With PBE+D3(BJ), we obtain for S2Se2TaW (P3m1) a volume of the unit cell (12 atoms) of 231.6 Å³. With DFT (PBE), we obtain for C15 ZrMo2 (Fd-3m) a unit cell volume of 441.1 Å³ and a number of atoms in the cell of 24. With r2SCAN meta-GGA, we obtain for GeO4Pb (I4_1/a) a cell volume V of 271.2 Å³, a number of atoms in the cell of 24 and a volume per atom of 11.30 Å³. Calculations on theta-Al2Cu with PET-OMAD-S (machine-learned potential) yield a unit cell volume of 173.5 Å³ and a number of formula units Z of 4. With r2SCAN+rVV10, we obtain for rock salt SeSn (Fm-3m) a conventional cell volume (Z = 4) of 214.1 Å³. Calculations on Ba4Ge4O11 (Pmc21) with r2SCAN meta-GGA yield a volume of the unit cell (Z = 2) of 680.6 Å³. Calculations on CsNdO2 (cesium neodymium oxide) (R-3m) with SevenNet-0+D3(BJ) (machine-learned potential) yield a unit cell volume (hexagonal axes, Z = 3) of 241.1 Å³. With DFT (PBEsol), we obtain for Ga3P3S3Tl2 (Pm) a unit-cell volume (Z = 1) of 256.1 Å³. Calculations on Ga2W6N9 (gallium tungsten nitride) (P-62m) with r2SCAN meta-GGA yield a volume of the unit cell (17 atoms) of 217.1 Å³. With r2SCAN meta-GGA, we obtain for the Co-Cu-In compound Co2CuIn (P4/mmm) a cell volume V (4 atoms) of 54.21 Å³. With r2SCAN meta-GGA, we obtain for ordered CdS0.5Se0.5 (P4/nmm) a cell volume of 173.3 Å³ and a number of atoms in the cell of 8. With DFT (PBEsol), we obtain for KAlTe2 (P42/m) a volume of the conventional unit cell (8 atoms) of 368.6 Å³.